[r2SCAN meta-GGA] triclinic CsAlSi3O8 (#2): valence-band separation Ev1 − Ev2 = 0.09 eV
[r2SCAN meta-GGA] rhombohedral LiSr3SbO6 (#167): valence-band separation Ev1 − Ev2 = 0.00 eV